Computed values

At the r2SCAN+rVV10 level, Sn2NbTe6 (space group P1, triclinic) shows a density of 6.55 g/cm³, an energy above competing phases of 38 meV/atom, a cohesive energy of 3.49 eV/atom and a states at Fermi level of 0.16 per eV per atom.

According to r2SCAN+U, Mn16TiSi15O48 (space group P1) has a density of 3.81 g/cm³ and an energy above competing phases of 9 meV/atom.

At the r²SCAN level, Ti2WReN4 (space group P-6m2, hexagonal) shows a density of 11.05 g/cm³, a cohesive energy of 6.42 eV/atom and a states at Fermi level of 0.25 per eV per atom.

At the r2SCAN+rVV10 level, melt-quenched amorphous AsSbSe (atomic ratio As:Sb:Se = 22:34:44) (remark: a learned potential made the glass) shows a density of 5.16 g/cm³.

According to r²SCAN, a-FeTiP (atomic ratio Fe:Ti:P = 69:14:17) (remark: a learned potential made the glass) has a density of 6.689 g/cm³, a mean coordination of 12.275, a mean bond length of 2.608 Å and a formation energy of -0.201 eV/atom.

According to r²SCAN, Sr9Sn3O2 (space group P-3m1, trigonal) has a density of 4.57 g/cm³, an energy above competing phases of 49 meV/atom and a cohesive energy of 3.58 eV/atom.

At the r²SCAN level, Ti4RuGe (space group P2_1/m, monoclinic) shows a density of 6.56 g/cm³, an energy above competing phases of 50 meV/atom, a cohesive energy of 5.39 eV/atom and a states at Fermi level of 0.51 per eV per atom.

According to r2SCAN+U, Rb2MnO4 (space group Pnma) has a density of 3.75 g/cm³ and an energy above competing phases of -27 meV/atom.

According to r²SCAN, melt-quenched amorphous CuSiP (atomic ratio Cu:Si:P = 58:28:14) (remark: a learned potential made the glass) has a density of 5.80 g/cm³.

At the r²SCAN level, Sr2MgSbO6 (space group Fm-3m, cubic) shows a density of 5.43 g/cm³, an energy above competing phases of 38 meV/atom, a cohesive energy of 4.97 eV/atom and a states at Fermi level of 0.40 per eV per atom.

According to r²SCAN, Ti5Nb3B8C4 (space group R-3m, rhombohedral) has a density of 5.71 g/cm³, an energy above competing phases of 7 meV/atom, a cohesive energy of 7.08 eV/atom and a states at Fermi level of 0.23 per eV per atom.

According to r²SCAN, a-FeCoB (atomic ratio Fe:Co:B = 66:24:10) (remark: a learned potential made the glass) has a density of 7.75 g/cm³.

As measured, CdP2 (Pna21) has a density of 4.19 g/cm³ (α, single crystal, directly measured density). At the r²SCAN level, α-CdP2 shows a density of 4.13 g/cm³, an energy above competing phases of -45 meV/atom and a cohesive energy of 2.82 eV/atom.

At the r²SCAN level, Cu3NiSe2S2 (space group Cmm2, orthorhombic) shows a density of 5.040 g/cm³, a mean distance to the nearest neighbour of 2.256 Å, a lattice constant a of 7.434 Å, a lattice constant b of 7.783 Å, a lattice constant c of 5.369 Å and a mean distance from the Ni site to its 10 nearest neighbours of 2.527 Å.

At the r²SCAN level, Cs3KGe (space group I-43m) shows a density of 2.17 g/cm³, an energy above competing phases of 51 meV/atom, a cohesive energy of 1.44 eV/atom and a states at Fermi level of 0.79 per eV per atom.

At the r2SCAN+D3(BJ) level, Hf2N2AtBr (space group C2/c, monoclinic) shows a density of 7.909 g/cm³, a mean distance to the nearest neighbour of 2.377 Å, a lattice constant a of 7.290 Å, a lattice constant b of 19.00 Å, a lattice constant c of 5.476 Å and a β of the conventional cell of 131.6 °.

At the r²SCAN level, Ba2PbO3 (space group P213) shows a density of 6.23 g/cm³, an energy above competing phases of 121 meV/atom and a cohesive energy of 4.77 eV/atom.

According to r²SCAN, La2PtAl6Ge4 (space group R-3m) has a density of 5.58 g/cm³, an energy above competing phases of -2 meV/atom, a cohesive energy of 4.58 eV/atom and a states at Fermi level of 0.23 per eV per atom.

According to r²SCAN, Ba3Ru2O9 (space group R-3c, rhombohedral) has a density of 6.26 g/cm³.

In the lab, NiCl2 (hexagonal, R-3m) shows a density of 3.55 g/cm³ (298 K). At the r2SCAN+U level, NiCl2 (space group Pbcn) shows a density of 3.76 g/cm³.

According to r²SCAN, Cu3Ta7O19 (space group P63/m) has a density of 8.61 g/cm³ and a cohesive energy of 6.86 eV/atom.

According to r²SCAN, amorphous Ta78Ni22 (remark: a learned potential made the glass; some cells are partly ordered) has a density of 15.3 g/cm³.

At the r²SCAN level, DyTaO4 (space group P2/c) shows a density of 9.24 g/cm³ and an energy above competing phases of -71 meV/atom.

According to r²SCAN, Zr2IrSn (space group P-1, triclinic) (NM calculation) has a density of 9.73 g/cm³, a cohesive energy of 6.23 eV/atom and a states at Fermi level of 0.48 per eV per atom.